Computed values

Cu₂O₅Zn₃ (Imm2) was studied in SevenNet-l3i5 (machine-learned potential), where its volume of the conventional unit cell (Z = 2) equals 242.6 Å³.
CsNa3S2 (C2/m) was studied in DFT (r2SCAN), where its unit cell volume (24 atoms) equals 697.0 Å³ and its volume per atom equals 29.04 Å³.
Cu₃SbTe₄ (P-43m) was studied in hybrid DFT (HSE06), where its volume of the conventional unit cell equals 224.9 Å³ and its number of atoms in the cell equals 8.
Fe₅Li₂O₈ (P1) was studied in r2SCAN+U, where its unit cell volume equals 185.1 Å³, its number of formula units Z equals 1 and its volume per atom equals 12.34 Å³.